Simulation summary

Compound	Symmetry	Theory	E(VB) − E(VB−1) [eV]
monoclinic C5H9N3	P21/c	r2SCAN+rVV10	0.00
orthorhombic Tl3VSe2S2	Fmm2	r2SCAN+rVV10	0.30
cubic Mg2Si	Fm-3m	r2SCAN	0.00
monoclinic TlSrAsS4	P21/m	r2SCAN+rVV10	0.00
triclinic C12H15ClN2OS	P-1	r2SCAN+rVV10	0.10
trigonal CsGa(SO4)2	P-3	r2SCAN	0.00
orthorhombic La2WC3	Cmce	r2SCAN	0.00
trigonal MgZn4Te5	P3m1	r2SCAN+rVV10	0.00
tetragonal Ta4Pt5Ge5	I-4	r2SCAN	0.08
rhombohedral PbCdS2	R-3m	r2SCAN	1.08
Zn2PAt	I-42d	r2SCAN+rVV10	0.00
rhombohedral GaSb	R-3m	r2SCAN+rVV10	0.00
monoclinic Sr3UO2(TeO3)4	C2/c	r2SCAN	0.00
monoclinic Tl3SmY2Se6	C2/m	r2SCAN+rVV10	1.03
triclinic C11H8Br2	P-1	r2SCAN+rVV10	0.19
tetragonal Li2HfZrPt2Ga2	P-4m2	r2SCAN	0.02
monoclinic ZnBeSe2	Cm	r2SCAN	0.07
monoclinic Mg2PdH4	C2/c	r2SCAN	0.07
SrF2	Pnma	r2SCAN	0.00
monoclinic BiAlO3	P21/c	r2SCAN	0.00
KNaIn2Cl8	I-4	r2SCAN+rVV10	0.00
tetragonal MgIn2Po4	I-42m	r2SCAN+rVV10	0.00
monoclinic SrPbGeO5	C2/c	r2SCAN	0.16
orthorhombic Li7Sr2CuN4	Imm2	r2SCAN	0.03